Crystal  Space group  Case  Functional  Result
triclinic ordered SnS1.5Se0.5  No. 2  -  CHGNet 0.3.0+D3(BJ) (machine-learned potential)  lowest optical phonon at the zone centre (negative if imaginary) 46.96 cm⁻¹
rhombohedral CaB2HfO6  No. 167  -1.2% biaxial strain parallel to (0001)  DFT (r2SCAN)  lowest optical phonon at the zone centre (negative if imaginary) 49.87 cm⁻¹; mean electronic relative permittivity 3.179; long-wavelength refractive index (mean over directions) 1.783; birefringence (extraordinary less ordinary index) -0.106
tetragonal Sn2CuIn  No. 123  -  DFT (PBEsol)  lowest optical phonon at the zone centre (negative if imaginary) -50.22 cm⁻¹
rhombohedral YCuSTe  No. 166  -  DFT (r2SCAN)  lowest optical phonon at the zone centre (negative if imaginary) 11.48 cm⁻¹